Simulation summary

[PET-MAD-S 1.6 (machine-learned potential)] Pb2Zr2P3Cl3 (P-6m2): cell volume (10 atoms) = 232.2 Å³
[DFT (PBEsol)] CsKNaI3 (C2/m): cell volume (Z = 4) = 1036 Å³
[DFT (PBEsol)] MnGa6 (Cmcm): cell volume = 428.4 Å³, number of formula units Z = 4, volume per atom = 15.30 Å³
[SevenNet-0 (machine-learned potential)] tetragonal Sn3U (P4/mmm): cell volume = 99.62 Å³, number of atoms in the cell = 4
[MS1] CaMg5Se6 (P31m): cell volume (12 atoms) = 335.8 Å³, volume per atom = 27.98 Å³
[DFT (r2SCAN)] monoclinic GeSi5N8 (Pm): cell volume = 149.8 Å³, number of atoms in the cell = 14
[DFT (LDA)] orthorhombic GaTiSi (Cmcm): cell volume = 172.5 Å³, number of formula units Z = 4
[DFT (PBEsol)] Ru2NiSn (P4/mmm): cell volume = 56.48 Å³, number of atoms in the cell = 4, volume per atom = 14.12 Å³